Calculated properties

| Compound | Space group | Case | Functional | Result |
|---|---|---|---|---|
| NaTl-type LiZn | Fd-3m | - | LDA | density of states within about 0.2 eV of the Fermi level 0.296 states/eV per atom; mean Fermi velocity 10.28 10⁵ m/s |
| Nb5P6Ta | Imm2, orthorhombic | biaxially strained by +2.4% in the (010) plane, cell otherwise fixed | PBE | mean distance to the nearest neighbour 2.578 Å; shortest distance from Ta to its first shell of neighbours 2.572 Å; longest distance from Ta to its first shell of neighbours 2.585 Å |
| KCuFeF6 | Cc | - | HSE06 | largest atomic moment 4.08 μB; magnetisation 0.00 T; lead of parallel spins over the best other order -36 meV per magnetic atom |
| Al3PS3 | Pmn21, orthorhombic | - | r2SCAN+rVV10 | magnetic moment 0.00 μB/atom |
| CdCsSe3Y | Cmcm, orthorhombic | - | PBE | formation energy -1.39 eV/atom |
| INaSnTe | Pmm2, orthorhombic | - | r2SCAN+rVV10 | volume 32.7 Å³/atom |
| H2Nb | P63mc, hexagonal | - | r2SCAN | density 6.72 g/cm³; energy above competing phases 31 meV/atom; states at Fermi level 0.24 per eV per atom |
| NaSnZn | P4/nmm, tetragonal | - | phonons alone in PBEsol, at 300 K | mean free path of electrons at 300 K 6.6 nm |